First-principles data

Formula; Symmetry; Method; Remark; Ratio of bulk modulus to shear modulus; P-wave velocity VP [km s⁻¹]; Transverse sound velocity [km s⁻¹]; Average speed of sound [km s⁻¹]; θD [K]; Minimal lattice thermal conductivity (k_min) [W m-1 K-1]
trigonal TlMgInCl6 (thallium magnesium indium chloride); #163; r2SCAN+rVV10; -; 2.60; 3.10; 1.56; 1.75; 171; 0.37
CaMg2SbAs; P3m1; r2SCAN+rVV10; -; 1.44; 5.07; 3.05; 3.37; 341; 0.72
Ba3SrAu; Pm-3m; r2SCAN; metallic, and in good metals electrons carry most of the heat; 1.84; 2.55; 1.43; 1.60; 124; 0.21
cubic intermetallic MnIr7; #225; r2SCAN; metallic, and in good metals electrons carry most of the heat; 1.61; 5.44; 3.17; 3.51; 433; 1.1
cubic intermetallic Tb4IrIn; #216; r2SCAN; metallic, and in good metals electrons carry most of the heat; 2.16; 3.38; 1.81; 2.02; 202; 0.44
tetragonal CaRuRhC2 (calcium ruthenium rhodium carbide); #119; r2SCAN; metallic, and in good metals electrons carry most of the heat; 2.87; 5.38; 2.62; 2.95; 364; 1.0
tetragonal tetrathallium mercury hexaiodide (Tl4HgI6); #128; r2SCAN+rVV10; -; 1.94; 2.14; 1.19; 1.32; 118; 0.23
monoclinic ScPtAlSi (scandium platinum aluminum silicide); #12; r2SCAN; metallic, and in good metals electrons carry most of the heat; 1.94; 5.69; 3.15; 3.50; 411; 1.0
MgMnPd6; I4mm; r2SCAN; metallic, and in good metals electrons carry most of the heat; 3.10; 4.67; 2.22; 2.50; 301; 0.83
cubic La6Al2CO; #225; r2SCAN; metallic, and in good metals electrons carry most of the heat; 1.55; 4.63; 2.73; 3.02; 300; 0.62
orthorhombic ordered Ba0.5Sr1.5Sn; #26; r2SCAN; -; 1.66; 3.28; 1.90; 2.11; 183; 0.34
hexagonal TiVCAs; #186; r2SCAN; metallic, and in good metals electrons carry most of the heat; 1.47; 7.79; 4.65; 5.15; 661; 1.8
DyFeO3; Pnma; r2SCAN+U; -; 2.15; 6.38; 3.42; 3.82; 507; 1.5
monoclinic BiSn4S7 (bismuth tin sulfide); #8; r2SCAN+rVV10; metallic, and in good metals electrons carry most of the heat; 2.18; 3.45; 1.84; 2.05; 211; 0.47
TlDyS2; R-3m; r2SCAN+rVV10; -; 1.75; 3.68; 2.10; 2.33; 235; 0.50
Zr6AlSb2; P-62m; r2SCAN; metallic, and in good metals electrons carry most of the heat; 1.93; 5.31; 2.94; 3.27; 346; 0.79
cubic intermetallic Nb6IrPt; #200; r2SCAN; metallic, and in good metals electrons carry most of the heat; 2.31; 5.57; 2.92; 3.26; 377; 0.95
trigonal intermetallic Y2Au6Al; #164; r2SCAN; metallic, and in good metals electrons carry most of the heat; 6.43; 3.27; 1.17; 1.33; 146; 0.42
monoclinic YScMo2C3 (yttrium scandium molybdenum carbide); #8; r2SCAN; metallic, and in good metals electrons carry most of the heat; 1.90; 6.87; 3.82; 4.25; 525; 1.4
cubic intermetallic ScNiPdSn; #216; r2SCAN; metallic, and in good metals electrons carry most of the heat; 3.25; 4.83; 2.26; 2.54; 298; 0.81
hexagonal V2IrC (vanadium iridium carbide); #194; r2SCAN; metallic, and in good metals electrons carry most of the heat; 1.83; 6.73; 3.78; 4.21; 557; 1.6
HfZrTiPd4As4; Pm; r2SCAN; metallic, and in good metals electrons carry most of the heat; 2.53; 4.83; 2.46; 2.75; 315; 0.80
tetragonal intermetallic La5PtAg4; #123; r2SCAN; metallic, and in good metals electrons carry most of the heat; 3.77; 3.16; 1.40; 1.58; 156; 0.37
triclinic Cu2ZnSnSeS3; #1; r2SCAN; -; 2.40; 4.83; 2.50; 2.80; 304; 0.73
tetragonal intermetallic LaPt2CuGa; #119; r2SCAN; metallic, and in good metals electrons carry most of the heat; 6.58; 3.63; 1.29; 1.47; 163; 0.48
trigonal La6MgGe2Se14; #143; r2SCAN+rVV10; -; 1.93; 4.11; 2.27; 2.53; 253; 0.54
LaIrZn; Pnma; r2SCAN; metallic, and in good metals electrons carry most of the heat; 3.52; 3.65; 1.66; 1.87; 202; 0.51
rhombohedral intermetallic Hf3Co4Zn; #166; r2SCAN; metallic, and in good metals electrons carry most of the heat; 2.01; 4.72; 2.58; 2.88; 351; 0.92
orthorhombic erbium cobaltite (ErCoO3); #62; r2SCAN+U; -; 1.98; 6.50; 3.57; 3.98; 549; 1.6
AuPS4; P-1; r2SCAN+rVV10; -; 1.91; 2.59; 1.44; 1.60; 162; 0.35
orthorhombic intermetallic Sr6In5Ga; #65; r2SCAN; metallic, and in good metals electrons carry most of the heat; 1.57; 3.41; 2.00; 2.22; 207; 0.40
Tl4SnS4; P21/c; r2SCAN+rVV10; -; 2.46; 2.38; 1.22; 1.37; 134; 0.29